First-principles data

Formula	Space group	Case	Functional	Result
Na$_{6}$MnS$_{4}$	P6$_{3}$mc	-	DFT-r2SCAN	Curie–Weiss temperature -6.9 K
Cu3PSe4	I-42m	holes	HSE06+SOC	S (600 K, doping 1e+18 cm⁻³) 624 uV/K; S (600 K, doping 1e+19 cm⁻³) 427 uV/K; S (600 K, doping 1e+20 cm⁻³) 241 uV/K; S (600 K, doping 1e+21 cm⁻³) 107 uV/K
C$_{8}$H$_{7}$NS	P2$_{1}$	-	r2SCAN+rVV10 shifted to the HSE06 gap	index of refraction along b at a wavelength of 589 nm 1.67; RI at 589 nm (16° from the c axis) 1.89; refractive index at 589 nm in a direction 23° from the a axis 1.99
(UO$_{2}$)$_{2}$(C$_{2}$O$_{4}$)(OH)$_{2}$·2H$_{2}$O	P$\bar{1}$	-	r2SCAN+rVV10	phonon cutoff frequency 3561 cm-1; zone-center wavenumber ν$_{LO}$ of the highest longitudinal mode 3561 cm-1; average phonon frequency 789 cm-1; Θ$_{D}$ from the first moment of the phonon DOS 1514 K; widest phononic band gap 1373 cm-1; zero-point vibrational energy (ZPVE) 146.7 meV/atom
La$_{2}$CoNi	P$\bar{6}$m2	2 + 2 superlattice	DFT-PBEsol	average volume per atom 21.6 A^3/atom
Al2CS	Pna21	-	r2SCAN+rVV10	G 73 GPa; tensile modulus 183 GPa
FeRuP$_{4}$	P2/m	at 600 K	DFT-r2SCAN	median phonon MFP for thermal transport 25 nm; v$_{median}$ of heat-carrying phonons 4.1 km s⁻¹; κ-weighted median phonon relaxation time 6.5 ps
Ti3Rh2Pt	P4/mmm	-	DFT-r2SCAN	average volume per atom 15.0 A^3/atom
ScAgAu2Al2	P-3m1	-	DFT-r2SCAN	mean Bader atomic volume of scandium 11.1 Å3; mean Bader atomic volume of silver 18.4 Å3; mean Bader atomic volume of gold 28.6 Å3; mean Bader atomic volume of aluminum 8.7 Å3
KBe$_{2}$InF$_{8}$	C2/m	-	DFT-r2SCAN	Be–F nearest-neighbor distance 1.47 angstrom; In–F nearest-neighbor distance 2.06 angstrom; K–F nearest-neighbor distance 2.69 angstrom
Na2LiZnBr5	Cmc21	-	r2SCAN+rVV10	mean Bader atomic volume of sodium 10.4 Å3; mean Bader atomic volume of lithium 4.0 Å3; mean Bader atomic volume of zinc 13.0 Å3; mean Bader atomic volume of bromine 37.9 Å3
Rb2Pd3S4	Fddd	-	DFT-r2SCAN	electric field gradient V$_{zz}$ at Rb -2.67 ×10²¹ V/m²; EFG asymmetry parameter η at the Rb site 0.10; absolute value of the nuclear quadrupole coupling constant of rubidium 8.61 MHz; highest Rb NQR frequency 4.31 MHz; electric field gradient V$_{zz}$ at S -1.74 ×10²¹ V/m²; EFG asymmetry parameter η at the S site 0.65